First-principles data

1. Ge<sub>2</sub>N<sub>2</sub>O (space group Cmc2<sub>1</sub>): r2SCAN volume of the unit cell 277.0 Å³, number of formula units Z 4
2. Y<sub>4</sub>Hf<sub>3</sub> (space group I4/mmm): BEEF-vdW conventional cell volume (Z = 2) 383.9 Å³
3. copper cobaltite (space group Fd-3m): PET-OMat-S (machine-learned potential) unit-cell volume 534.3 Å³, number of atoms in the cell 56, volume per atom 9.542 Å³
4. AuSn2 (space group Fm-3m): SevenNet-0 (machine-learned potential) unit-cell volume 317.9 Å³, number of formula units Z 4
5. hafnium disulphide (space group Ibam): r2SCAN+rVV10 volume of the conventional unit cell 337.7 Å³, number of formula units Z 4
6. Cu<sub>2</sub>Al (space group I4/mmm): r2SCAN conventional cell volume 73.80 Å³, number of atoms in the cell 6
7. Ba<sub>2</sub>F<sub>5</sub> (space group Ibam): r2SCAN unit cell volume 471.1 Å³, number of atoms in the cell 28
8. tetragonal calcium titanium oxide: PBE volume of the unit cell 229.6 Å³, number of atoms in the cell 20
9. BaPuN<sub>2</sub> (space group P6<sub>3</sub>/mmc): r2SCAN cell volume V 142.6 Å³, number of atoms in the cell 8
10. rock-salt InSe (space group Fm-3m): HSE06 cell volume 200.9 Å³, number of formula units Z 4, volume per atom 25.11 Å³
11. CaNi<sub>4</sub>O<sub>8</sub> (space group R-3m): r2SCAN unit cell volume (hexagonal axes, Z = 3) 462.5 Å³, volume per atom 11.86 Å³
12. CaPd<sub>4</sub>B (space group Pnma): r2SCAN unit cell volume 385.2 Å³, number of formula units Z 4
13. NbMoTi2Si4 (space group Pmm2): PBEsol cell volume V 117.2 Å³, number of atoms in the cell 8
14. Mg<sub>2</sub>GaPN<sub>4</sub> (space group Pc): r2SCAN+rVV10 unit-cell volume (Z = 2) 175.2 Å³
15. tungsten(VI) oxide (space group P2<sub>1</sub>/c): PBEsol cell volume V 215.3 Å³, number of atoms in the cell 16
16. Sr<sub>2</sub>MgIn<sub>3</sub>Sn<sub>4</sub> (space group P-4m2): r2SCAN unit cell volume (10 atoms) 302.9 Å³
17. L12 CrPt3 (space group Pm-3m): OFR2 cell volume V (Z = 1) 58.08 Å³
18. Lu<sub>3</sub>NiGa<sub>2</sub>InGe<sub>2</sub> (space group Amm2): PBEsol unit cell volume 335.4 Å³, number of atoms in the cell 18
19. La<sub>2</sub>PbSnO<sub>6</sub> (space group R-3): PBEsol cell volume (hexagonal axes, Z = 3) 476.2 Å³
20. LiGa (space group P6<sub>3</sub>/mmc): r2SCAN conventional cell volume 122.8 Å³, number of atoms in the cell 8
21. Nb<sub>2</sub>In<sub>2</sub>C (space group P-3m1): r2SCAN conventional cell volume 87.60 Å³, number of atoms in the cell 5
22. Sn<sub>3</sub>GeSi<sub>2</sub>N<sub>8</sub> (space group Pm): PET-OMat-S (machine-learned potential) unit cell volume 196.6 Å³, number of formula units Z 1
23. MgZrZnIn (space group Pmmm): r2SCAN unit cell volume (Z = 1) 78.32 Å³
24. vanadium disulfide (space group P-3m1): PBE+D3(BJ) volume of the unit cell 48.14 Å³, number of formula units Z 1
25. antiperovskite La<sub>3</sub>InN (space group Pm-3m): PET-MAD-S 1.6 (machine-learned potential) volume of the conventional unit cell 133.2 Å³, number of formula units Z 1
26. Sr4CdCl10 (space group I4/m): r2SCAN+rVV10 volume of the conventional unit cell 806.1 Å³, number of formula units Z 2
27. NaMgBi (space group P-62m): r2SCAN volume of the unit cell (9 atoms) 248.2 Å³
28. Nb5Mo4Cr (space group P4/mmm): r2SCAN cell volume (Z = 1) 163.4 Å³
29. Ge<sub>2</sub>SeS (space group P2<sub>1</sub>/m): r2SCAN+D4 cell volume V 180.7 Å³, number of formula units Z 2
30. Gd2TiO5 (space group Pnma): r2SCAN+U volume of the conventional unit cell 445.8 Å³, number of formula units Z 4
31. Sc<sub>3</sub>Ni<sub>4</sub>Ga<sub>2</sub> (space group C2/m): r2SCAN cell volume (18 atoms) 276.8 Å³
32. pyrochlore lutetium hafnate (space group Fd-3m): MACE-MPA-0 (machine-learned potential) volume of the conventional unit cell (Z = 8) 1118 Å³, volume per atom 12.70 Å³